Simulation summary

Formula & Space group & System & Theory & Remark & Result & lab value \\
\hline
tetragonal PbTeO$_{3}$ & - & - & r²SCAN+rVV10 & - & mass per unit volume 7.62 g/cm^3; formation energy ΔE$_{cp}$ relative to the most competing phases -13 meV atom⁻¹; cohesive energy E$_{c}$ 4.10 eV per atom & PbTeO3 (tetragonal): density = 7.59 g/cm³ (calculated from X-ray cell) \\
hexagonal lanthanum palladium arsenide (LaPdAs) & P6$_{3}$/mmc & - & HSE06 + spin-orbit coupling & - & ratio of a-axis electrical conductivity to relaxation time at room temperature without doping 36 ×10¹⁸ per Ω m s; ratio of a-axis electrical conductivity to relaxation time at 600 K without doping 41 ×10¹⁸ per Ω m s; ratio of a-axis electrical conductivity to relaxation time at 900 K without doping 49 ×10¹⁸ per Ω m s; σ$_{cc}$/τ at zero doping and T = 300 K 7.6 ×10¹⁸ per Ω m s; σ$_{cc}$/τ at zero doping and T = 600 K 9.7 ×10¹⁸ per Ω m s; σ$_{cc}$/τ at zero doping and T = 900 K 13 ×10¹⁸ per Ω m s & - \\
orthorhombic barium copper antimonide (BaCu$_{2}$Sb$_{4}$) & Fddd & - & r²SCAN+rVV10 & - & ρλ along the worst axis 57.4 ×10⁻¹⁶ Ω m² & - \\
Bi2Ti4O11 & C2/c & Bi on Ti's site, site 8f at 0.15 0.26 0.02 & HSE06 & - & (−/+) transition level above the valence band 1.91 eV; (−/+) transition level below the conduction band 1.68 eV & - \\
monoclinic barium hafnium vanadium oxide (Ba$_{3}$HfV$_{2}$O$_{9}$) & C2 & - & r²SCAN+U shifted to the HSE06 gap & - & n$_{b}$(589 nm) 2.29; refractive index at 589 nm at 45° to the c axis 2.32; refractive index for 589 nm light polarised at an angle of 44° to the a-axis 2.38 & - \\
orthorhombic potassium gadolinium phosphide (K$_{3}$GdP$_{2}$) & Ibam & - & r²SCAN+rVV10 & - & E$_{hull}$ 57 meV atom⁻¹; cohesive energy E$_{c}$ 3.14 eV per atom; mass per unit volume 2.71 g/cm^3 & - \\
monoclinic indium gallium zinc oxide (InGaZnO$_{4}$) & P2/m & N at the O position next to Al at the Zn position, an ordered alloy & PBE0 & - & metastable (+/2+) double donor level above the valence band 0.90 eV & - \\
trigonal mercury zinc telluride (HgZn$_{7}$Te$_{8}$) & P3m1 & - & PBEsol & - & bulk modulus 49 GPa & - \\
hexagonal scandium indium telluride (Sc$_{2}$InTe) & P6$_{3}$/mmc & on the lattice of Sc2InSe & PBEsol & - & electronic density of states near the Fermi level (within about 0.2 eV) 0.603 states/eV per atom; isotropic shear modulus μ (Hill approximation) 40.41 GPa; Young's modulus (Voigt–Reuss–Hill average) 107.3 GPa; elastic tensor component C$_{11}$ 131.1 GPa; elastic tensor component C$_{12}$ 77.79 GPa; elastic tensor component C$_{13}$ 94.44 GPa & - \\
tetragonal NaBTiO$_{4}$ & I$\bar{4}$ & - & HSE06+BSE & - & binding energy of the first direct exciton 1.891 eV; energy of the lowest optically active exciton 4.351 eV; refractive index at λ = 589 nm from the Bethe–Salpeter equation 1.859 & - \\
triclinic Zn$_{3}$V$_{4}$(PO$_{4}$)$_{6}$ & P$\bar{1}$ & - & r²SCAN+U & - & elastic stiffness constant C$_{11}$ 297 GPa; elastic stiffness constant C$_{12}$ 88.5 GPa; elastic stiffness constant C$_{13}$ 74.3 GPa; elastic stiffness constant C$_{22}$ 226 GPa; elastic stiffness constant C$_{23}$ 109 GPa; elastic stiffness constant C$_{33}$ 199 GPa & - \\
K2Ca2Ge2O7 & P-31m & (0001) surface & r²SCAN & - & surface formation energy 0.92 J/m2 & - \\
tetragonal Sr$_{2}$Nb$_{2}$O$_{5}$N & P4/mmm & - & r²SCAN & - & electric field gradient (EFG) V$_{zz}$ at niobium nuclei -6.09 ×10²¹ V/m²; Nb-site field-gradient asymmetry parameter 0.00; absolute value of eQV_zz/h at the niobium nucleus 47.1 MHz; highest ν$_{NQR}$(Nb) 7.85 MHz; electric field gradient (EFG) V$_{zz}$ at nitrogen nuclei -3.80 ×10²¹ V/m²; N-site field-gradient asymmetry parameter 0.00 & - \\
monoclinic cobalt palladium telluride (CoPd$_{3}$Te$_{8}$) & C2/m & - & r²SCAN+rVV10 & - & L* value 86; colour parameter a* 0.00; colour coordinate b* 3; chroma C* 3 & - \\
alpha-GeTe & - & Pt in an interstitial position, in the growth that favours it most & r²SCAN+rVV10 with HSE06 band edges & further charges may be stable & energy of defect formation with the Fermi level at the gap centre 2.12 eV & - \\
tetragonal SrBiS$_{2}$F & P4/nmm & neutral F vacancy, F-rich & r²SCAN+rVV10 & - & unrelaxed defect formation energy 5.80 eV & - \\
trigonal BaGe$_{4}$O$_{9}$ & P321 & - & r²SCAN & - & average Bader volume of Ba 25.5 Å^3; average Bader volume of Ge 7.1 Å^3; average Bader volume of O 14.7 Å^3 & - \\
cubic Pt$_{7}$Ni intermetallic & Fm$\bar{3}$m & spins ferromagnetic & HSE06 & - & calculated bandgap energy 0.00 eV & - \\
PrCrTeO6 & No. 163 & - & r²SCAN+U shifted to the HSE06 gap & - & ordinary refractive index at 589 nm 1.98; real part of the refractive index for E ∥ c at 589 nm 1.92 & - \\
Zr4InAsN2 & P-6m2 & - & r²SCAN & - & shear modulus 92.9 GPa; modulus of elasticity in tension 232 GPa; Poisson's ratio 0.25; mass per unit volume 7.23 g/cm^3; K 153 GPa; universal anisotropic index 0.08 & - \\
Li2NiF4 & Imma & - & r²SCAN+U & - & E$_{hull}$ 6 meV atom⁻¹; mass per unit volume 3.49 g/cm^3 & Li2NiF4 (inverse spinel, Fd-3m): density = 3.44 g/cm³ \\
layered perovskite Sr$_{2}$RuO$_{4}$ & I4/mmm & - & r²SCAN & - & B/G ratio 1.88; longitudinal sound velocity 6.53 km s⁻¹; shear sound velocity 3.64 km s⁻¹; mean acoustic wave velocity 4.06 km s⁻¹; θ$_{D}$ 504 K; minimum lattice thermal conductivity 1.3 W/m·K & Debye temperature = 414 K (polycrystal, calorimetric) \\
α-P4S3 & Pnma & - & B3LYP & it relaxed far from the starting structure & E$_{f}$ -0.21 eV per atom & formation enthalpy = -154.4 kJ/mol (orthorhombic, 298 K) \\
monoclinic Ba$_{3}$Ag$_{2}$Zn$_{4}$ intermetallic & C2/m & - & r²SCAN & - & E$_{f}$ -0.23 eV per atom & - \\
tetragonal calcium zirconium vanadium oxide (CaZrV$_{2}$O$_{8}$) & I$\bar{4}$m2 & vanadium on the Zr site & HSE06 & - & (0/+) donor level above the valence band 1.15 eV; (0/+) donor level below the conduction band 2.83 eV; (−/0) acceptor level above the valence band 2.00 eV; (−/0) acceptor level below the conduction band 1.98 eV & - \\
monoclinic calcium silver rhodium fluoride (CaAg$_{2}$RhF$_{8}$) & P2/m & - & HSE06 & - & calculated minimum direct band gap 0.25 eV & - \\
Ca2Ir12Si7 & P-6 & - & r²SCAN & - & shear modulus 94.5 GPa; modulus of elasticity in tension 250 GPa; Poisson's ratio 0.32; mass per unit volume 13.7 g/cm^3; K 237 GPa; universal anisotropic index 0.37 & - \\
La3AuSiS7 & P63 & (11-20) surface, ending in half a plane of Au2Si2S2 over S, from the bulk band edges & r²SCAN & - & surface ionisation energy 5.87 eV & - \\
orthorhombic Hf$_{2}$IrPt$_{5}$ intermetallic & Pbam & - & r²SCAN & - & nearest-neighbour bond length d(Hf–Ir) 2.79 Å; nearest-neighbour bond length d(Hf–Pt) 2.79 Å; shortest Pt–Pt distance 2.81 Å & - \\
cubic TiMnPtGa intermetallic & F$\bar{4}$3m & - & r²SCAN & - & T$_{CW}$ -232 K & - \\
monoclinic Dy$_{3}$SbO$_{3}$ & C2/m & - & r²SCAN & - & bulk modulus 110 GPa & - \\
rhombohedral rubidium sodium aluminum chloride (RbNaAl$_{2}$Cl$_{8}$) & R$\bar{3}$ & - & r²SCAN+rVV10 & - & 4p orbital population per Rb atom (occupied states) 6.0; occupied Rb 4p band center relative to the valence band maximum -8.26 eV; 3p orbital population per Al atom (occupied states) 1.5; 3p orbital population per Cl atom (occupied states) 5.5; occupied Cl 3p band center relative to the valence band maximum -1.18 eV & - \\